DFT results

ZnCoPu2O8 (Cmmm); r2SCAN+U; energy above the hull (EAH): 70 meV atom⁻¹; density ρ: 8.40 g/cm^3; energy of formation including the spin-orbit interaction: -2.407 eV per atom
silver gallium ditelluride (AgGaTe₂) (No. 160); r2SCAN+rVV10; Vzz(Ag): 6.07 ×10²¹ V/m²; asymmetry parameter of the electric field gradient at Ag: 0.00; Vzz(Ga): -6.48 ×10²¹ V/m²; asymmetry parameter of the electric field gradient at Ga: 0.00; magnitude of the Ga quadrupole coupling constant: 26.8 MHz; highest NQR transition frequency for Ga: 13.4 MHz
amorphous Si56Al23Mg21 oxide; r2SCAN+rVV10 (remark: a learned potential made the glass); harmonic lattice specific heat CV at 100 K: 0.265 J g⁻¹ K⁻¹; harmonic lattice specific heat CV at 150 K: 0.429 J g⁻¹ K⁻¹; harmonic lattice specific heat CV at 200 K: 0.567 J g⁻¹ K⁻¹; harmonic lattice specific heat CV at 250 K: 0.681 J g⁻¹ K⁻¹; harmonic lattice specific heat CV at 300 K: 0.774 J g⁻¹ K⁻¹; harmonic lattice specific heat CV at 400 K: 0.910 J g⁻¹ K⁻¹
Ru₂CuO₆ (No. 5); r2SCAN+U; Fermi-level density of states: 0.16 per eV per atom